* anatase HfO2: GGA-PBEsol unit-cell volume (Z = 4) 165.1 Å³, volume per atom 13.76 Å³
* Zn5Hg3Se8 (#6): r²SCAN unit-cell volume 401.1 Å³, number of formula units Z 1
* MgZrN2 (I41/amd): HSE unit-cell volume (16 atoms) 181.4 Å³
* ZnSe: WC unit-cell volume (Z = 4) 178.7 Å³, volume per atom 22.34 Å³